First-principles data

r2SCAN meta-GGA run on Ag3AuF6 (P21/c, no. 14) finished: energy above the hull (EAH) = 49 meV atom⁻¹, E_coh = 2.92 eV/atom, density ρ = 7.04 g/cm^3, E_form (SOC) = -1.197 eV/atom
HSE06 hybrid DFT run on HfNiSn half-Heusler, arsenic-on-tin substitution (remark: further charges may be stable) finished: (+/0) defect level above the top of the valence band = 0.45 eV, (+/0) defect level below the bottom of the conduction band = 0.01 eV
r2SCAN meta-GGA run on IrPdPt2 (P4/mmm, no. 123) finished: per-atom electron population of the occupied Ir(5d) states = 7.9, E_F-referenced center of mass of the occupied Ir 5d partial DOS = -3.62 eV, per-atom electron population of the occupied Pd(4d) states = 9.2, E_F-referenced center of mass of the occupied Pd 4d partial DOS = -2.75 eV, per-atom electron population of the occupied Pt(5d) states = 8.9, E_F-referenced center of mass of the occupied Pt 5d partial DOS = -3.72 eV
r2SCAN+U run on AlWO4 (C2/m) finished: square root of the a-axis mean-square displacement of O at 298 K = 0.064 Å, r.m.s. amplitude of vibration of oxygen parallel to the b axis at 298 K = 0.060 Å, root mean square atomic displacement (O, ∥ c, 298 K) = 0.064 Å
PBEsol+D3 run on Ba3Sb2O8 (R-3m) finished: theoretical E_gap = 2.8 eV
r2SCAN+rVV10 run on CdAsP (Pna21, no. 33) finished: incompressibility = 58 GPa
r2SCAN meta-GGA run on HfTa2N (P4/nmm, no. 129) finished: density ρ = 15.27 g/cm^3, energy relative to the most stable decomposition products = 57 meV atom⁻¹, E_coh = 7.67 eV/atom, electronic DOS g(E_F) = 0.57 per eV per atom
HSE06 hybrid DFT run on monoclinic Ga2O3, beryllium-on-gallium substitution neighboring a titanium-on-gallium substitution finished: binding energy for Be_Ga (q = 0) + Ti_Ga (q = +1) → (Be_Ga-Ti_Ga) (q = +1) (positive if bound) = 0.09 eV, binding energy for Be_Ga (q = -1) + Ti_Ga (q = +1) → (Be_Ga-Ti_Ga) (q = 0) (positive if bound) = 0.62 eV, binding energy for Be_Ga (q = -1) + Ti_Ga (q = 0) → (Be_Ga-Ti_Ga) (q = -1) (positive if bound) = 0.08 eV
r2SCAN+D3(BJ) run on ordered In0.375Al0.625P (R3m, no. 160), neutral vacancy on the phosphorus sublattice (site 3 of 8), cell size N_atoms = 48 finished: maximum site-projected spin moment = 0.091 Bohr magnetons
r2SCAN+rVV10 run on CoSF (P3m1) finished: volume = 14 Å³ per atom
r2SCAN meta-GGA run on Cu2PdSiSe4 (I-42m, no. 121) (remark: metallic, and in good metals electrons carry most of the heat) finished: bulk modulus divided by modulus of rigidity = 4.17, longitudinal sound velocity v_L = 4.16 km/s, shear wave velocity = 1.77 km/s, mean acoustic wave velocity = 2.01 km/s, T_D = 216 K, lower limit of lattice thermal conductivity = 0.56 W m-1 K-1
r2SCAN meta-GGA run on MgAlSi (P4/nmm, no. 129) finished: lightness (L*) = 70, a* (CIELAB colour) = 4, CIELAB b* (+ yellow, − blue) = -22, colour coordinate C* (CIELAB) = 22
r2SCAN+rVV10 run on Fm-3m SrO(100) on P21 HfZrO4(001) [ferroelectric hafnia (100)] finished: work of separation = 1.42 J m-2, minimum atom–atom distance between film and substrate = 2.15 Å, interface dipole = -3.09 eV
Boltzmann equation in r2SCAN, with Mg's mass set to 65.4 run on ordered Mg0.5Zn0.5O (P3m1, no. 156), temperature: 300, mass of: Mg, mass: 65.4 finished: share of κ_lat due to interband phonon tunnelling at 300 K (r2SCAN, Boltzmann equation, mass substitution on one element) = 0.19 %, r2SCAN BTE 4ph share of heat-carrying phonon scattering at T = 300 K with mass substitution on one element = 8.1 %, phonon mean free path at 50% cumulative lattice thermal conductivity at 300 K (BTE, r2SCAN, one element's mass changed) = 103.5 nm, a-axis lattice thermal conductivity κ_lat at 300 K with mass substitution on one element (r2SCAN, phonon BTE) = 49.88 W m-1 K-1, b-axis lattice thermal conductivity at 300 K (BTE, r2SCAN) with the atomic mass of one element changed = 49.88 W m-1 K-1, κ_ph ∥ c (300 K, phonon BTE, DFT-r2SCAN, modified mass for one element) = 45.92 W m-1 K-1
r2SCAN meta-GGA run on Li7NiPd12B4 (R3) finished: density ρ = 7.68 g/cm^3, energy relative to the most stable decomposition products = 34 meV atom⁻¹, E_coh = 4.13 eV/atom, electronic DOS g(E_F) = 0.38 per eV per atom
DFT-LDA run on Zr6ZnSn (Pm-3) finished: volume = 20 Å³ per atom
r2SCAN+rVV10 run on BaAuTeF (P4/nmm, no. 129) finished: electron band mass = 0.38 m_0
r2SCAN+rVV10 with HSE06 band edges run on orthorhombic palladium monogermanide (101)/cubic aluminum antimonide (100) interface (remark: this method failed a lab check: a barrier's change between two metals on one substrate) finished: barrier height Φ_Bn = 1.18 eV, barrier height Φ_Bp = 0.37 eV
HSE06 + spin-orbit coupling run on LiB13C2 (Imma, no. 74), p-type carriers finished: largest ratio of power factor to scattering time at 300 K = 13 ×10¹⁰ W/(m K² s), largest ratio of power factor to scattering time at 600 K = 39 ×10¹⁰ W/(m K² s), largest ratio of power factor to scattering time at 900 K = 65 ×10¹⁰ W/(m K² s)
r2SCAN meta-GGA run on V14Al (P42/mnm, no. 136) finished: per-atom electron population of the occupied V(3d) states = 4.0, E_F-referenced center of mass of the occupied V 3d partial DOS = -1.46 eV, per-atom electron population of the occupied Al(3p) states = 2.7, E_F-referenced center of mass of the occupied Al 3p partial DOS = -2.69 eV
r2SCAN+rVV10 run on C20H24N2O14Rb2 (P-1, no. 2), (1-11) facet, outermost layer H (out of HO2), subsurface a half layer of H, HO, HO, 2 O (out of HO2) and H finished: energy of filled surface states above the top of the valence band = 0.20 eV, depth of empty surface states below the conduction band minimum = 0.13 eV, directionally averaged tensile surface stress = 0.2 N/m
HSE06 with r2SCAN's spin-orbit shift run on Mo0.5W0.5S2/zirconium disulfide bilayer finished: theoretical band gap of the bottom layer = 1.98 eV, theoretical band gap of the top layer = 2.05 eV
r2SCAN with HSE06 band edges run on AuAsO4 (C2/c, no. 15), chlorine-on-oxygen substitution, 8f site at (0.02, 0.23, 0.07), in equilibrium with the host's decomposition products (remark: further charges may be stable) finished: defect formation energy of the +1 charge state for E_F at the valence band edge = 0.36 eV, defect formation energy of the 0 charge state for E_F at the valence band edge = 2.59 eV, defect formation energy of the -1 charge state for E_F at the valence band edge = 5.83 eV
r2SCAN meta-GGA run on SrTaRh2 (P4/mmm, no. 123) finished: worst-axis ρ_0λ = 19.3 ×10⁻¹⁶ Ω m²
r2SCAN+U run on TaVF6 (R-3m) finished: abs(C_Q) for V = 0.086 MHz, maximum vanadium nuclear quadrupole resonance (NQR) frequency = 0.018 MHz, V_zz at the F nucleus = 9.18 ×10²¹ V/m², EFG asymmetry (F) = 0.25
DFT-LDA run on AlCl3 (R-3, no. 148), neutral vacancy on the chlorine sublattice, 32-atom supercell, Al-rich conditions (remark: doubtful: it includes the strain energy of another functional's geometry) finished: ΔE_f = 2.0 eV
r2SCAN meta-GGA run on Ca2PdCu3As4 (P-4m2, no. 115) finished: g(E_F) = 0.37 per eV per atom
r2SCAN meta-GGA run on RbYbO2 (R-3m, no. 166) finished: square root of the per-axis mean-square displacement (MSD) of Rb at 0 K = 0.046 Å, square root of the per-axis mean-square displacement (MSD) of Yb at 0 K = 0.030 Å, square root of the per-axis mean-square displacement (MSD) of O at 0 K = 0.057 Å
r2SCAN+rVV10 run on cubic HoRh(110) on a cubic rubidium chloride (100) substrate, lattice match 2 (remark: this method failed a lab check: work of separation) finished: work of separation = 0.634 J m-2
r2SCAN+rVV10 run on In2WO7 (C2/c, no. 15) finished: total magnetic moment per atom = 0.0 μB/atom
r2SCAN+rVV10 run on KPuSe2 (R-3m, no. 166) finished: Pu–Se nearest-neighbor distance = 2.94 Å, K–Se nearest-neighbor distance = 3.30 Å
r2SCAN+U+rVV10 run on RbPbCuCl5 (C2/c, no. 15) finished: per-atom electron population of the occupied Rb(4p) states = 6.0, centroid of the occupied Rb 4p PDOS (E_VBM = 0) = -9.20 eV, per-atom electron population of the occupied Pb(6s) states = 1.9, centroid of the occupied Pb 6s PDOS (E_VBM = 0) = -6.03 eV, per-atom electron population of the occupied Pb(6p) states = 1.3, per-atom electron population of the occupied Cu(3d) states = 9.3